- SrAl2SiSn (P3m1): r2SCAN+SOC unit cell volume (Z = 1) 126.2 Å³
- rock-salt CdTe (Fm-3m): MACE-MPA-0 (machine-learned potential) unit cell volume 231.9 Å³, number of atoms in the cell 8
- Ti2HfCN2 (Imm2): PET-OMAD-S (machine-learned potential) unit cell volume (12 atoms) 123.4 Å³
- BaPbPCl (R3m): PET-MAD-S 1.6 (machine-learned potential) unit cell volume (hexagonal axes) 394.9 Å³, number of formula units Z 3